Crystal & Symmetry & Functional & Remark & Pugh's ductility index (B/G) & v$_l$ [km s⁻¹] & Transverse wave speed c$_T$ [km s⁻¹] & Average speed of sound [km s⁻¹] & Debye characteristic temperature [K] & Minimum lattice contribution to the thermal conductivity [W/m-K] \\
\hline
Ti$_2$V$_2$Co & I4/mmm, no. 139 & r2SCAN & metallic, and in good metals electrons carry most of the heat & 2.49 & 6.29 & 3.22 & 3.60 & 446 & 1.2 \\